First-principles data

beta-tellurium dioxide (No. 61), (001) slab, top layer a half-occupied layer of Te, then a half-occupied layer of O, a half-occupied layer of O, a half-occupied layer of Te and Te, from the bulk band edges; HSE06; surface electron affinity: 1.93 eV
CuCa3ON2 (No. 123); r²SCAN (remark: metallic, and in good metals electrons carry most of the heat); bulk over shear modulus: 1.73; longitudinal sound speed: 6.97 km/s; transverse sound speed: 3.98 km/s; mean sound speed: 4.42 km/s; Debye temperature: 536 K; minimum lattice thermal conductivity: 1.4 W/(m K)
BiAgPtPd (No. 216); r²SCAN; electrons per atom (filled shells, Pd 4d): 9.5; band centre from the Fermi level (filled shells, Pd 4d): -2.61 eV; electrons per atom (filled shells, Pt 5d): 9.2; band centre from the Fermi level (filled shells, Pt 5d): -2.83 eV; electrons per atom (filled shells, Ag 4d): 9.8; band centre from the Fermi level (filled shells, Ag 4d): -4.62 eV
ScNiRuGa (F-43m); r²SCAN; elastic constant (C11): 257 GPa; elastic constant (C12): 123 GPa; elastic constant (C44): 86.9 GPa
CoFeCaAs2 (No. 119); r2SCAN+SOC; magnetic anisotropy constant: 0.96 MJ/m³; magnetic anisotropy energy: 0.26 meV per magnetic atom
ordered CuIn0.5Al0.5SeS (No. 1); r²SCAN (remark: signs depend on the cell's orientation); piezoelectric stress coefficient (e21): -0.06 C/m²; piezoelectric stress coefficient (e22): -0.04 C/m²; piezoelectric stress coefficient (e23): -0.01 C/m²; piezoelectric stress coefficient (e24): 0.01 C/m²; piezoelectric stress coefficient (e25): -0.15 C/m²; piezoelectric stress coefficient (e26): 0.02 C/m²
RhRuLaP2 (No. 119); r²SCAN (remark: metallic, and in good metals electrons carry most of the heat); bulk over shear modulus: 2.39; longitudinal sound speed: 5.19 km/s; transverse sound speed: 2.69 km/s; mean sound speed: 3.01 km/s; Debye temperature: 343 K; minimum lattice thermal conductivity: 0.86 W/(m K)
In2HgCu2S5 (No. 8); r²SCAN; mean on site force constant (Cu): 55 N/m; mean on site force constant (Hg): 69 N/m; mean on site force constant (In): 149 N/m; mean on site force constant (S): 133 N/m
ordered Mg0.5Cd0.5S0.5Te0.5 (No. 25), -4.5% (001) biaxial strain, out-of-plane dimension fixed; r²SCAN; theoretical smallest direct gap: 1.602 eV
enargite-type copper thiophosphate; HISS; theoretical band gap by HISS: 2.72 eV; theoretical excess of the least direct gap over the band gap by HISS: 0.19 eV
ordered PbZr0.5Ti0.5O3 (No. 99); r2SCAN+SOC; valence spin splitting: 8 meV; valence spin splitting coefficient α: 0.07 eV Å; conduction spin splitting: 20 meV; conduction spin splitting coefficient α: 0.41 eV Å
AlCdCuTe3 (No. 8); r2SCAN, on the structure from HSEsol; electronic permittivity in r2SCAN: 8.32